DFT results

At the MACE-MPA-0 (machine-learned potential) level, PdAuAgIn$_2$ (P3m1) shows a minimum optical phonon frequency ω$_{min}$ at the Γ point (imaginary modes negative) of 47.87 cm-1.

According to EAM (force field), MgTiAuCu (F$\bar{4}$3m) has a minimum optical phonon frequency ω$_{min}$ at the Γ point (imaginary modes negative) of 122.6 cm-1.

According to PBEsol, NbSi$_3$C$_4$ (P3m1) has a minimum optical phonon frequency ω$_{min}$ at the Γ point (imaginary modes negative) of 88.44 cm-1.

According to PBEsol, beta-HfMo$_2$O$_8$ (C2/c) (biaxially strained by -1% in the (001) plane) has a minimum optical phonon frequency ω$_{min}$ at the Γ point (imaginary modes negative) of 61.54 cm-1.

At the r²SCAN level, CuAu-ordered Ga$_{0.5}$Al$_{0.5}$As (P$\bar{4}$m2) (under 8 GPa) shows a minimum optical phonon frequency ω$_{min}$ at the Γ point (imaginary modes negative) of 88.54 cm-1, a Tr(κ$_L$)/3 at 300 K of 48.43 W/m·K, a lattice thermal conductivity perpendicular to the c axis at 300 K of 48.90 W/m·K and a Tr(κ$_L$)/3 at 300 K with zero isotopic mass variance of 49.18 W/m·K. As measured, Ga0.5Al0.5As (alloy, F-43m) at ambient pressure has a thermal conductivity of 11 W/(m K) (alloy).

According to r²SCAN, CuCdGaS3 (Cm) (+1.5% biaxial strain in the (001) plane) has a minimum optical phonon frequency ω$_{min}$ at the Γ point (imaginary modes negative) of 59.42 cm-1.

At the r²SCAN level, La3Zn2Ga (P4/mmm) (+1.5% biaxial strain in the (100) plane) shows a minimum optical phonon frequency ω$_{min}$ at the Γ point (imaginary modes negative) of 55.70 cm-1.

According to PET-OMAD-S (machine-learned potential), BaAgI$_5$Br (P1) has a minimum optical phonon frequency ω$_{min}$ at the Γ point (imaginary modes negative) of 21.14 cm-1.